r2SCAN gives Y2Au on In2AsP(110) an interface energy of -1.66 J/m².

HSE06 with spin–orbit coupling predicts that holes in TiSiO4 (space group F-43m) has a highest power factor over relaxation time (300 K) of 40 ×10¹⁰ W/(m K² s), a highest power factor over relaxation time (600 K) of 66 ×10¹⁰ W/(m K² s) and a highest power factor over relaxation time (900 K) of 80 ×10¹⁰ W/(m K² s).

r2SCAN-L gives Lu2C (space group P-3m1) a volume of 20.8 Å³/atom.

r2SCAN+D3(BJ) gives Nb2CSe2 (space group R-3m) (remark: without LO-TO splitting) a highest zone-center phonon of 564 cm-1.

r2SCAN+rVV10 predicts that PtTe2/1L-SnSe2 has a unrelaxed work of separation of 0.285 J/m², a spacing of 3.41 Å, a work function of the contact of 4.38 eV and a change of vacuum level on adding the sheet of 0.842 eV.

HSE06 predicts that the inner-shell 1s electrons of O atoms in anti-ThCr2Si2-type Gd2BiO2 has a binding energy from the Fermi level of 529.35 eV.

r2SCAN predicts that BaNiIn2 (space group Cmcm) has an elastic constant (C11) of 92.2 GPa, an elastic constant (C12) of 36.4 GPa, an elastic constant (C13) of 42.1 GPa, an elastic constant (C22) of 52.0 GPa, an elastic constant (C23) of 28.9 GPa and an elastic constant (C33) of 87.9 GPa.

r2SCAN predicts that LaAg8Al4 (space group I4/mmm) has a root-mean-square Fermi velocity of 6.28 10⁵ m/s, a plasma frequency along a of 4.38 eV, a plasma frequency along b of 4.38 eV and a plasma frequency along c of 4.80 eV.